Calculated properties

At the strained cells' levels (r²SCAN, without spin-orbit coupling) level, BaCu2SnTe2Se2 [P3121] (temperature: 600, bands: hse06, carriers: electrons, doping: 19) shows a conduction-band deformation potential of 3.8 eV.
According to strained cells' levels (r²SCAN, without spin-orbit coupling), Cd4 Se5 Zn1 [R3m] has a conduction-band deformation potential of 4.3 eV.
According to strained cells' levels (r²SCAN, without spin-orbit coupling), GaSbTe [Pnma] (temperature: 600, bands: hse06, carriers: electrons, doping: 19) has a conduction-band deformation potential of 3.7 eV.
According to strained cells' levels (r²SCAN, without spin-orbit coupling), Ba1 Ga2 Se6 Si1 [P1] has a conduction-band deformation potential of 2.1 eV.
At the strained cells' levels (r²SCAN, without spin-orbit coupling) level, Ga4 Ge3 O24 Pb1 Sb4 [Pmm2] (temperature: 300, bands: hse06, carriers: electrons, doping: 19) shows a conduction-band deformation potential of 10.8 eV.
At the strained cells' levels (r²SCAN, without spin-orbit coupling) level, Cu2ZnSiTeS3 [Cm] shows a conduction-band deformation potential of 5.3 eV.